## V4CN (P-3m1)
SevenNet-l3i5 (machine-learned potential) results
volume per atom: 10.7 Å³/atom

## NbAu3Mg2O6 (C2/m)
hybrid DFT (HSE06) results
volume per atom: 12.9 Å³/atom

## Mo2Sc2C3 (C2/m)
DFT (r2SCAN) results
volume per atom: 13.0 Å³/atom

## In2SbTe (P4/mmm)
r2SCAN+rVV10 results
volume per atom: 28.5 Å³/atom